YSnVS5 (No. 11)
functional: r²SCAN+rVV10
conventional cell volume: 683.5 Å³
number of atoms in the cell: 32
volume per atom: 21.36 Å³

BaMn2As2 (barium manganese arsenide) (No. 139)
functional: DFT-HSE06
conventional cell volume: 241.5 Å³
number of formula units Z: 2

BaIrO3 (barium iridium trioxide) (No. 194)
functional: DFT-r2SCAN
conventional cell volume (Z = 2): 146.1 Å³
volume per atom: 14.61 Å³

InIr2PS3 (No. 46)
functional: DFT-r2SCAN
conventional cell volume: 539.6 Å³
number of formula units Z: 4

LaRh2Si2 (No. 139)
functional: DFT-r2SCAN
conventional cell volume: 176.2 Å³
number of atoms in the cell: 10

BaBe3O4 (P-62c)
functional: MACE-MPA-0 (machine-learned potential)
conventional cell volume (Z = 2): 177.6 Å³

Cu (copper) (No. 225)
functional: DFT (LDA)
conventional cell volume (4 atoms): 43.90 Å³

PbFeCO2 (No. 123)
functional: SevenNet-0 (machine-learned potential)
conventional cell volume: 59.35 Å³
number of atoms in the cell: 5
volume per atom: 11.87 Å³